Computed values

According to r2SCAN, Mo2W3 [C2/m] has a unit cell volume of 158.6 Å³ and a number of formula units Z of 2.